At the MACE-MPA-0 (machine-learned potential) level, AlSnO3 in P-31m, no. 162 shows a lowest optical-branch frequency at the BZ center (negative for an imaginary mode) of -80.31 cm^-1.
According to HSE06+SOC, p-type transport in BaSr(CO3)2 in C2/c, no. 15 has a thermopower at 300 K for a doping level of 1e+18 cm⁻³ of 673 μV/K, a thermopower at 300 K for a doping level of 1e+19 cm⁻³ of 475 μV/K, a thermopower at 300 K for a doping level of 1e+20 cm⁻³ of 280 μV/K and a thermopower at 300 K for a doping level of 1e+21 cm⁻³ of 103 μV/K.
According to r2SCAN+rVV10, Ga4Se3 in Pnnm has a modulus of elasticity in shear of 26 GPa and an elastic modulus of 64 GPa.
According to r2SCAN meta-GGA, Y2Pd3AgSi4 in P-4m2 has an unscreened Drude ħω_p of 5.26 eV, a smallest principal Drude plasma energy ħω_p of 4.28 eV, a lowest bulk plasmon energy of 16.43 eV, a −Re(ε)/Im(ε) at a wavelength of 633 nm of 0.09, a total solar absorptance of an opaque surface of 42 % and a VLT (10 nm film) of 34 %.
According to r2SCAN meta-GGA, La2InSi2 in P4/mbm, no. 127 has an Im ε_inter at ħω = 0.5 eV of 28, an Im ε_inter at ħω = 0.75 eV of 25, an Im ε_inter at ħω = 1 eV of 28, an Im ε_inter at ħω = 1.25 eV of 28, an Im ε_inter at ħω = 1.5 eV of 30 and an Im ε_inter at ħω = 2 eV of 23.
At the DFT (PBEsol) level, BaSrIrO4 in Cmcm shows a computed electronic band gap of 0.00 eV.
According to r2SCAN+rVV10, Na3LiAt4 in Cmmm, no. 65 has an E above hull of 7 meV per atom, a density ρ of 5.57 g/cm3 and a spin-orbit-corrected formation energy per atom of -1.110 eV atom⁻¹.
According to r2SCAN meta-GGA, Pd3Pt4Al in I4/mmm has a modulus of elasticity in shear of 64 GPa.